According to DFT-r2SCAN, In₂AlSbAs₂ [No. 156] (remark: doubtful: two programs disagree under PBEsol) has a lattice thermal conductivity κ_L along c at 300 K of 8.850 W/m-K.
At the DFT-r2SCAN level, Ga₃B₄P₇ [No. 160] (remark: doubtful) shows a lattice thermal conductivity κ_L along c at 300 K of 28.98 W/m-K.
At the DFT-PBEsol level, Sc2GaAl3N6 [P3m1] (remark: doubtful) shows a lattice thermal conductivity κ_L along c at 300 K of 7.957 W/m-K.